DFT results

With DFT-r2SCAN, we obtain for KInS2O8 [C2/m] an effective mass of electrons of 0.77 mₑ.
Calculations on MnY2Na3O6 [C2/m] with r²SCAN+U yield an effective mass of electrons of 4.40 mₑ.
With DFT-r2SCAN, we obtain for SmHS [P-6m2] an effective mass of electrons of 0.31 mₑ.
Calculations on WY6O12 [R-3] (+2% [0001] uniaxial strain) with DFT-PBEsol yield an effective mass of electrons of 4.99 mₑ.
With MGGAC, we obtain for Pt2Ti2GeSi [R3m] an effective mass of electrons of 0.58 mₑ.
With DFT-r2SCAN, we obtain for KSnAs [R3m] an effective mass of electrons of 0.10 mₑ.
With r²SCAN+rVV10, we obtain for YNaI4 [P2/m] an effective mass of electrons of 1.00 mₑ.
Calculations on InAc2K3S6 [C2/m] with r²SCAN+rVV10 yield an effective mass of electrons of 0.66 mₑ.
With r²SCAN+U+rVV10, we obtain for CsCrGe2Br8 [P-3] an effective mass of electrons of 2.20 mₑ.
With DFT-r2SCAN, we obtain for B4TeO8 [C2/c] an effective mass of electrons of 3.80 mₑ.
With r²SCAN+rVV10, we obtain for WNa2S4 [I-42m] an effective mass of electrons of 0.79 mₑ.
Calculations on K2Rh3S4 [Fmmm] with DFT-r2SCAN yield an effective mass of electrons of 4.10 mₑ.
With r²SCAN+rVV10, we obtain for TaRbOI4 [C2] an effective mass of electrons of 1.60 mₑ.
Calculations on C18H4N2O4 [P21/c] with r²SCAN+rVV10 yield an effective mass of electrons of 2.70 mₑ.
Calculations on C6H3Cl3 [C2/c] with r²SCAN+D3(BJ) yield an effective mass of electrons of 3.75 mₑ.
With DFT-r2SCAN, we obtain for EuLi2GeS4 [I-42m] an effective mass of electrons of 0.48 mₑ.
Calculations on Mg4SbPN6 [Cm] with DFT-PBEsol yield an effective mass of electrons of 0.31 mₑ.
With DFT-r2SCAN, we obtain for Al3YSrO7 [Cmm2] an effective mass of electrons of 0.48 mₑ.
With r²SCAN+rVV10, we obtain for CdK2GeBr6 [R3] an effective mass of electrons of 0.38 mₑ.
With r²SCAN+rVV10, we obtain for C11H9AuCl3N [P-1] an effective mass of electrons of 35.00 mₑ.
Calculations on PbCaBa [Pnma] with DFT-r2SCAN yield an effective mass of electrons of 0.30 mₑ.
With r²SCAN+rVV10, we obtain for SrYAuSe3 [P21/m] an effective mass of electrons of 0.32 mₑ.
With DFT-HSE06, we obtain for ScSiO [R-3m] an effective mass of electrons of 0.81 mₑ.
Calculations on Mn3VP4O16 [Pm] with r²SCAN+U yield an effective mass of electrons of 2.50 mₑ.